Compound	System	Method	Remark	Result
non-crystalline As₄₀Se₆₀	holes trapped by the film itself	HSE06 hybrid DFT	this method missed its lab check; a learned potential made the glass	standard deviation over sites of the vertical level above valence band (charge +2 to +1) 0.39 eV; standard deviation over sites of the vertical level above valence band (charge +1 to 0) 0.36 eV
non-crystalline Al₂₅Si₁₂.₅O₆₂.₅	interstitial C (Cᵢ)	HSE06 hybrid DFT	this method missed its lab check; a learned potential made the glass; HSE06 spreads holes too much in silica; often inside a band	standard deviation over sites of the vertical level above valence band (charge 0 to -1) 0.39 eV; standard deviation over sites of the vertical level above valence band (charge -1 to -2) 0.52 eV
non-crystalline Sr₂₀Ti₂₀O₆₀	S atom occupying an O site (S_O)	HSE06 hybrid DFT	this method missed its lab check; a learned potential made the glass	standard deviation over sites of the vertical level above valence band (charge +1 to 0) 0.39 eV; standard deviation over sites of the vertical level above valence band (charge 0 to +1) 0.23 eV; standard deviation over sites of the vertical level above valence band (charge -1 to 0) 0.18 eV
non-crystalline Si₄₂.₈₆N₅₇.₁₄	interstitial Ru (Ruᵢ)	HSE06 hybrid DFT	this method missed its lab check in oxides; a learned potential made the glass; often inside a band	standard deviation over sites of the vertical level above valence band (charge +2 to +3) 0.27 eV